Compound & Symmetry & Method & Unit-cell volume (4 atoms) [Å³] & Volume per atom [Å³] \\
\hline
ScInN2 & P4/mmm & PET-OMAD-S (machine-learned potential) & 47.66 & 11.91 \\